DFT results

[DFT (PBEsol)] ScNiBC (P4/nmm), wavelength: 633, thickness: 10: yellowness b* = 0.0, chroma C* = 0.0, share of sunlight that a flat surface absorbs = 47 %, transmittance of daylight through a film 10 nm thick = 24 %, width of the hyperbolic range of photon energy = 0.00 eV, contrast of the reflectance between polarisations at 633 nm = 11 points
[r2SCAN meta-GGA] AgCuCdSiSe4 (I-4): mean on site force constant (Ag) = 53 N/m, mean on site force constant (Cu) = 61 N/m, mean on site force constant (Cd) = 73 N/m, mean on site force constant (Si) = 217 N/m, mean on site force constant (Se) = 135 N/m
[r²SCAN+rVV10] TcO3F (2L) (remark: this method failed a lab check: normal stiffness): normal stiffness = 61.6 GPa/nm
[rMS-RPBEl] AlAg2Ca3 (P4/mmm, tetragonal): density of states within about 0.2 eV of the Fermi level = 0.640 states/eV per atom